Simulation summary

formula	space group	system	theory	remark	result
YB12	Fm-3m	-	r²SCAN	-	resistivity at 300 K 8.9 μΩ cm
Ba2CaBi2	Cmc21	C on Bi's site, site 4a at 0 0.18 0.74, in the growth that favours it most	r2SCAN+rVV10 with HSE06 band edges	-	formation energy with Fermi level in mid gap 3.27 eV
tetragonal Ti2WGe2	P4/mbm, tetragonal	-	r²SCAN	-	lattice constant a 6.636 Å; lattice constant c 3.515 Å; density 9.116 g/cm³; mean distance to the nearest neighbour 2.533 Å; shortest distance between two atoms 2.487 Å
rhombohedral AcAgO2	R-3m, rhombohedral	-	HSE06	-	complexity factor of the electrons in HSE06 1; electron mass in HSE06, in the lightest direction 0.55 mₑ; electron mass in HSE06, in the heaviest direction 0.69 mₑ; assured complexity factor of the electrons in HSE06 1; assured density-of-states mass of the electrons in HSE06 0.62 mₑ; least vertical distance from the electrons' band to the next, near its edge, in HSE06, up to 5 eV 3.55 eV
(11-20)-oriented hexagonal Nb4B2SnAs surface	P-6m2, hexagonal	6.6 Å thick film	SOGGA	-	work function 4.02 eV
Ba9Sn11O30	P1	-	r²SCAN	-	formation energy -2.36 eV/atom
orthorhombic NaCa4(BO3)3	Ama2, orthorhombic	-	HSE06	-	computed least direct gap 5.91 eV; computed band gap with spin-orbit coupling 5.91 eV
CdAs2	I4122	at 600 K	r2SCAN+rVV10	-	lattice thermal conductivity (a) 1.3 W/(m K); lattice thermal conductivity (b) 1.3 W/(m K); lattice thermal conductivity (c) 2.6 W/(m K)
rhombohedral NbSb3(PO4)6	R3, rhombohedral	-	r²SCAN	-	mean Bader charge (Nb) 3.01 e; mean Bader charge (Sb) 2.94 e; mean Bader charge (P) 3.90 e; mean Bader charge (O) -1.47 e
La3InGa2	P4/mmm	-	r²SCAN	-	width of hyperbolic range 0.00 eV; mean interband ε2 from 800 to 2500 nm 42
trigonal Pb2GeBr6	P-31m, trigonal	-	r2SCAN+rVV10 shifted to the HSE06 gap	-	refractive index at long wavelengths 2.26; electronic permittivity 5.12; refractive index at 589 nm 2.39; birefringence at long wavelengths 0.080; birefringence at 589 nm 0.092; Abbe number 14
tetragonal Th2Rh5Ge2	P4/mmm, tetragonal	-	r²SCAN	-	formation energy -0.92 eV/atom
tetragonal Ni6ZnIn	P4/mmm, tetragonal	-	r²SCAN	-	log moment slope with log volume 1.02; hydrostatic bulk modulus 181 GPa
Ca2ZnIrO6	C2/m	-	r²SCAN	-	energy above hull 14 meV/atom; cohesive energy 4.97 eV/atom; density 6.19 g/cm³; formation energy with spin-orbit coupling -1.998 eV/atom
orthorhombic Gd3YV4O16	C222, orthorhombic	temperature: 300, grain: 20, mass of: Y, mass: 157.2	Boltzmann equation in r2SCAN+U, with Y's mass set to 157.2	without scattering by spins	lattice thermal conductivity along b at 300 K by the Boltzmann equation in r2SCAN+U, with one element's mass changed 6.65 W/(m K); lattice thermal conductivity along c at 300 K by the Boltzmann equation in r2SCAN+U, with one element's mass changed 6.42 W/(m K); mean lattice thermal conductivity in grains of 20 nm at 300 K by the Boltzmann equation in r2SCAN+U, with one element's mass changed 3.14 W/(m K)
rhombohedral BaZr(BO3)2	R-3, rhombohedral	point defect N(O)	r2SCAN with HSE06 band edges	-	unpaired electrons (charge +1) 2; unpaired electrons (charge 0) 1; unpaired electrons (charge -1) 0.00